orthorhombic PbGeSi3 (space group Imm2, no. 44) was studied in SOGGA, where its volume of the unit cell (Z = 4) equals 470.8 Å³.
Within r²SCAN+rVV10, tetragonal BaAg2SiTe4 (space group I-42m, no. 121) is found to have a unit cell volume of 503.5 Å³ and a number of formula units Z of 2.
Within DFT (r2SCAN), tetragonal CaMg4Ge3 (space group P4/mmm, no. 123) is found to have a conventional cell volume of 175.1 Å³ and a number of atoms in the cell of 8.
hexagonal CsScS2 (space group P63/mmc, no. 194) was studied in DFT (PBEsol), where its unit cell volume equals 197.9 Å³, its number of formula units Z equals 2 and its volume per atom equals 24.74 Å³.
Li2CsICl2 (space group I-42m) was studied in hybrid DFT (HSE06), where its unit cell volume (Z = 4) equals 717.0 Å³.
MnCoNi2 (space group Pmmm) was studied in CHGNet 0.3.0 (machine-learned potential), where its volume of the conventional unit cell (Z = 1) equals 44.27 Å³.
orthorhombic Ba2Ag (space group Amm2, no. 38) was studied in PET-OMat-S (machine-learned potential), where its cell volume V equals 292.0 Å³ and its number of formula units Z equals 2.
Within HISS, cubic rhodium aluminide (space group P213, no. 198) is found to have a volume of the unit cell of 107.9 Å³ and a number of atoms in the cell of 8.
KMg4Bi3 (space group R-3m) was studied in hybrid DFT (HSE06), where its volume of the conventional unit cell (hexagonal axes) equals 775.8 Å³, its number of formula units Z equals 3 and its volume per atom equals 32.33 Å³.
monoclinic erbium monosilicate (space group C2/c, no. 15) was studied in DFT (r2SCAN), where its cell volume V (Z = 8) equals 779.5 Å³.
Within DFT (r2SCAN), tetragonal indium oxyfluoride (space group P41212, no. 92) is found to have a unit-cell volume of 164.0 Å³ and a number of atoms in the cell of 12.
tetragonal BaBe2PAs (space group I4mm, no. 107) was studied in hybrid DFT (HSE06), where its cell volume V equals 187.1 Å³ and its number of formula units Z equals 2.
Within hybrid DFT (HSE06), monoclinic Pb4STe3 (space group C2/m, no. 12) is found to have a unit cell volume of 518.2 Å³ and a number of formula units Z of 2.
Within r²SCAN+U, monoclinic Pu2Cl5 (space group C2/c, no. 15) is found to have a unit cell volume of 729.7 Å³ and a number of formula units Z of 4.
Within PBE+D3(BJ), orthorhombic CdSn3O4 (space group Amm2, no. 38) is found to have a volume of the conventional unit cell of 275.1 Å³ and a number of atoms in the cell of 16.
grattarolaite (Fe3PO7) was studied in DFT (PBE), where its conventional cell volume (hexagonal axes, 33 atoms) equals 402.3 Å³ and its volume per atom equals 12.19 Å³.
Within DFT (PBEsol), orthorhombic ruthenium monosilicide (space group Pnma, no. 62) is found to have a conventional cell volume (8 atoms) of 106.2 Å³.
Within MACE-MPA-0 (machine-learned potential), trigonal InGaPAs (space group P3m1, no. 156) is found to have a unit cell volume of 101.3 Å³, a number of formula units Z of 1 and a volume per atom of 25.33 Å³.
Within hybrid DFT (HSE06), LiMg2Ir3Ni3Ga3 (space group Imm2) is found to have a unit cell volume of 310.9 Å³, a number of formula units Z of 2 and a volume per atom of 12.96 Å³.
Within vdW-DF-cx, tetragonal Ca8GeSb (space group P4mm, no. 99) is found to have a unit cell volume (10 atoms) of 352.0 Å³.
tetragonal ZrOS (space group P4/nmm) was studied in r²SCAN+D4, where its volume of the unit cell (6 atoms) equals 82.08 Å³.
spinel silver tungstate was studied in AM05, where its conventional cell volume (Z = 8) equals 810.3 Å³ and its volume per atom equals 14.47 Å³.
Within DFT (r2SCAN), tetragonal MnPdP (space group P4/nmm, no. 129) is found to have a volume of the unit cell of 79.91 Å³ and a number of formula units Z of 2.
Within PBE+D3(BJ), Tl3Ga3Se5Te (space group Cm) is found to have a unit cell volume (24 atoms) of 682.8 Å³.
monoclinic Mg3V2O5 (space group P21/m, no. 11) was studied in DFT (r2SCAN), where its conventional cell volume (20 atoms) equals 190.0 Å³.
Ta2Nb4Mo3W3 (space group I4/mmm) was studied in vdW-DF3-opt2, where its unit cell volume (Z = 2) equals 398.1 Å³.
rhombohedral RhIr2Pt (space group R3m, no. 160) was studied in DFT (r2SCAN), where its unit cell volume (hexagonal axes, Z = 3) equals 172.3 Å³.
Within DFT (r2SCAN), NiAs-type magnesium selenide (space group P63/mmc, no. 194) is found to have a unit cell volume (Z = 2) of 82.20 Å³.
rhombohedral ordered W0.4Mo0.6 (space group R-3m, no. 166) was studied in r²SCAN+SOC, where its volume of the conventional unit cell (hexagonal axes) equals 236.2 Å³, its number of atoms in the cell equals 15 and its volume per atom equals 15.75 Å³.
rhombohedral Sn3GeSi6 (space group R3m, no. 160) was studied in rev-vdW-DF2, where its volume of the conventional unit cell (hexagonal axes) equals 757.8 Å³ and its number of formula units Z equals 3.
Within HSE06+D3, orthorhombic strontium tetraborate (space group Pmn21, no. 31) is found to have a volume of the unit cell (24 atoms) of 196.8 Å³.
Within SCAN, rhombohedral PbSnS2 (space group R-3m, no. 166) is found to have a volume of the conventional unit cell (hexagonal axes) of 304.5 Å³ and a number of atoms in the cell of 12.